Calculations on a neutral V_In center in LaPdIn2 (space group Cmcm) (In-rich regime) with DFT-r2SCAN yield a ΔE_f of 1.47 eV. With DFT-r2SCAN, we obtain for a neutral V_Ti center in Ti3GaC2 MAX phase (4f (1/3, 2/3, z) with z = 0.13, Ti-rich chemical potentials) a ΔE_f of 5.82 eV. Calculations on a neutral V_Fe center in Fe3Co (space group P4/mmm) (1a position, fractional coordinates 0, 0, 0, iron-rich environment) with DFT-r2SCAN yield a ΔE_f of 2.02 eV. With DFT-r2SCAN, we obtain for a neutral O vacancy in spinel ZnGa2O4 (space group Fd-3m) (O-rich) a ΔE_f of 5.36 eV. With DFT-HSE06, we obtain for a neutral Se vacancy in La3PSe2 (space group P-3m1) (24-atom cell, from the pure elements) (remark: doubtful: it includes the strain energy of another functional's geometry) a ΔE_f of 4.73 eV. With r2SCAN+rVV10, we obtain for a neutral Nb_K center in orthorhombic KNbO3 (supercell size: 30 atoms, reference: pure elements) (remark: doubtful: this method may have relaxed the cell to another structure than the given one) a ΔE_f of 3.15 eV. With DFT-PBEsol, we obtain for a neutral V_Pd center (next to 6 Ba and 1 Rh) in Ba6RhPd2Au (space group R3) (supercell size: 30 atoms, reference: pure elements) a ΔE_f of 0.64 eV. Calculations on a neutral V_F center in α-cristobalite BeF2 (space group P41212) (48-atom simulation cell, Be-rich chemical potentials) with r2SCAN+D3(BJ) (remark: doubtful: it includes the strain energy of another functional's geometry) yield a ΔE_f of 2.25 eV. With r2SCAN+rVV10, we obtain for a neutral V_Sb center in CuAu-ordered GaSb0.5As0.5 (space group P-4m2) (Sb-rich regime) a ΔE_f of 2.64 eV. Calculations on a neutral V_C center in Sc4CSe3 (space group Cmmm) (supercell size: 32 atoms, reference: pure elements) with SevenNet-l3i5 (machine-learned potential) yield a ΔE_f of 1.89 eV. With PET-MAD-S 1.6 (machine-learned potential), we obtain for a neutral V_F center (next to 1 Na and 1 Nb) in Cs2NaNbOF5 (space group I4mm) (supercell size: 30 atoms, reference: pure elements) a ΔE_f of 6.62 eV. Calculations on a neutral Cd_Te center (site 1 of 2) in ordered CdS0.6Te0.4 (space group Cm) (supercell size: 30 atoms, reference: pure elements) with DFT-PBEsol yield a ΔE_f of 2.53 eV. Calculations on a neutral V_Se center in Nb3Se4 (space group P63/m) (Wyckoff 2c, x = 1/3, y = 2/3, z = 0.25, Se-rich growth) with DFT-r2SCAN yield a ΔE_f of 3.44 eV. Calculations on a neutral Au vacancy (site 2 of 3) in Ni3Au3InSn5 (space group P3m1) (36-atom cell, from the pure elements) with DFT-r2SCAN yield a ΔE_f of 1.31 eV. With DFT-PBEsol, we obtain for a neutral V_P center in HfCoP (space group Pnma) (supercell size: 24 atoms, reference: pure elements) (remark: doubtful: it includes the strain energy of another functional's geometry) a ΔE_f of 4.76 eV. Calculations on a neutral Pt vacancy (site 1 of 3) in Ba2Pt5Ga4 (space group Fmmm) (33-atom cell, from the pure elements) with DFT-PBEsol yield a ΔE_f of 2.04 eV. Calculations on a neutral Ni_Au center in Ni3Au2CuSn6 (space group P-31m) (supercell size: 36 atoms, reference: pure elements) with vdW-DF-C09 (remark: doubtful: it includes the strain energy of another functional's geometry) yield a ΔE_f of -0.06 eV. Calculations on a neutral V_Se center in CdHg2SeTe2 (space group Cm) (supercell size: 36 atoms, reference: pure elements) with DFT-PBEsol yield a ΔE_f of 2.05 eV. With DFT-PBEsol, we obtain for a neutral B-on-Fe antisite in FeB2O4 (space group C2/c) (28-atom cell, from the pure elements) (remark: not the ground state; doubtful: two programs disagree under PBEsol) a ΔE_f of 2.64 eV. Calculations on a neutral Xe interstitial in Y4Ga3Al (space group Pmm2) (32-atom cell, from the pure elements) with DFT-r2SCAN yield a ΔE_f of 5.88 eV. Calculations on a neutral V_N center (site 1 of 2) in beta-Si3N4 (28-atom simulation cell, N-rich chemical potentials) with DFT-PBEsol yield a ΔE_f of 5.83 eV. With SevenNet-0 (machine-learned potential), we obtain for a neutral Na_Ag center in NaAgF2 (space group P63/mmc) (supercell size: 32 atoms, reference: pure elements) a ΔE_f of -3.30 eV. With DFT-PBEsol, we obtain for a neutral V_Zn center (site 1 of 7) in Zn7S5SeTe (space group R3m) (supercell size: 42 atoms, reference: pure elements) a ΔE_f of 3.10 eV. With DFT-PBEsol, we obtain for a neutral Ba vacancy (site 2 of 2) in Ba3Fe2SnO9 (space group P4/mmm) (30-atom cell, from the pure elements) a ΔE_f of 8.56 eV.